{"compound": "Ba4AsSe2I", "space_group": "P2/m", "method": "HSE06", "volume of the unit cell [Å³]": 310.8, "number of atoms in the cell": 8}
{"compound": "ScFe6Ge4", "space_group": "R-3m", "method": "PET-OMat-S (machine-learned potential)", "remark": "not the ground state", "volume of the unit cell (hexagonal axes) [Å³]": 444.1, "number of atoms in the cell": 33}
{"compound": "BeZnSn2As4", "space_group": "I-42m", "method": "PBEsol", "volume of the unit cell (16 atoms) [Å³]": 374.6, "volume per atom [Å³]": 23.42}
{"compound": "Rb2HgSnSe4", "space_group": "I-42m", "method": "r2SCAN", "volume of the unit cell (16 atoms) [Å³]": 500.0}
{"compound": "Mg2ScCd", "space_group": "I4/mmm", "method": "r2SCAN", "volume of the unit cell (16 atoms) [Å³]": 348.5}
{"compound": "RbAgZrTe2S", "space_group": "P21/m", "method": "r2SCAN", "volume of the unit cell (12 atoms) [Å³]": 356.4}
{"compound": "Al2S3", "space_group": "Cc", "method": "MACE-MPA-0+D3(BJ) (machine-learned potential)", "volume of the unit cell [Å³]": 423.7, "number of formula units Z": 4, "volume per atom [Å³]": 21.19}
{"compound": "Bi2S3", "space_group": "Pnma", "method": "r²SCAN+D4", "volume of the unit cell (20 atoms) [Å³]": 479.8}
{"compound": "trigonal Se", "method": "r²SCAN+D3(BJ)", "volume of the unit cell [Å³]": 81.01, "number of atoms in the cell": 3, "volume per atom [Å³]": 27.00}
{"compound": "YNi2Ge2", "space_group": "I4/mmm", "method": "PBE", "volume of the unit cell (Z = 2) [Å³]": 162.8}
{"compound": "CsRb2InBr4", "space_group": "P2/m", "method": "PBEsol", "volume of the unit cell [Å³]": 321.6, "number of atoms in the cell": 8, "volume per atom [Å³]": 40.20}
{"compound": "Nb2AlSiGe", "space_group": "Imm2", "method": "r2SCAN", "volume of the unit cell [Å³]": 158.8, "number of atoms in the cell": 10}
{"compound": "HfAuCu", "space_group": "P4/nmm", "method": "PBEsol", "volume of the unit cell (6 atoms) [Å³]": 98.60}
{"compound": "Na5PS", "space_group": "P4/mmm", "method": "PBEsol+D3", "volume of the unit cell (7 atoms) [Å³]": 147.3}
{"compound": "Sc2Ge", "space_group": "Pnma", "method": "r2SCAN", "volume of the unit cell [Å³]": 241.7, "number of formula units Z": 4}
{"compound": "Sr6PtAg", "space_group": "Amm2", "method": "r²SCAN+D3(BJ)", "volume of the unit cell [Å³]": 632.1, "number of formula units Z": 2, "volume per atom [Å³]": 39.51}